Calculated properties

formula; symmetry; method; result
P2-type sodium cobalt oxide; -; r²SCAN+U; mean longitudinal polar phonon 68 meV
(001)-oriented monoclinic calcium metaborate surface; P2₁, #4; DFT (r2SCAN); surface energy 0.9 J/m2
tetragonal Mg1 Zr3; P4/mmm, #123; DFT (r2SCAN); "width of hyperbolic range 0.00 eV; mean interband ε2 from 800 to 2500 nm 44"
monoclinic P2 Pd3 Rb2; C2, #5; r²SCAN+rVV10; "unscreened plasma energy of free electrons 2.79 eV; least unscreened plasma energy over polarisations 0.49 eV; lowest plasmon 2.27 eV; width of clear window above plasmon 0.00 eV; sunlight absorbed by an opaque piece 61 %; daylight through a 10 nm film 60 %"